Q: What does DFT-HSE06 give for monoclinic Ba2LuO3(O2) (P21/c, monoclinic)?
A: The unit cell volume is 551.0 Å³ and the number of atoms in the cell is 32.

Task: estimate the SevenNet-l3i5 (machine-learned potential) result for monoclinic Co5NiGe4 (Pm, monoclinic).
Answer: unit cell volume (10 atoms) 130.3 Å³

Task: estimate the DFT-HSE06 result for KFeO2 (Pna21).
Answer: conventional cell volume 260.0 Å³ and number of atoms in the cell 16

Task: estimate the DFT-PBE result for tetragonal TiVMnCo (P4mm, tetragonal).
Answer: unit cell volume 50.08 Å³ and number of formula units Z 1

Task: estimate the DFT-r2SCAN result for orthorhombic Cs2Zn3GeSb4 (Ibam, orthorhombic).
Answer: volume of the conventional unit cell (40 atoms) 1271 Å³ and volume per atom 31.77 Å³

Task: estimate the DFT-r2SCAN result for hexagonal Ac3AlVS7 (P63, hexagonal).
Answer: unit cell volume (Z = 2) 590.6 Å³

Task: estimate the DFT-r2SCAN result for FeSi (Pm-3m).
Answer: volume of the conventional unit cell (Z = 1) 20.33 Å³

Q: What does DFT-PBE give for tetragonal Ba3ZnP2Se (P4/mmm, tetragonal)?
A: The conventional cell volume is 242.3 Å³, the number of atoms in the cell is 7 and the volume per atom is 34.62 Å³.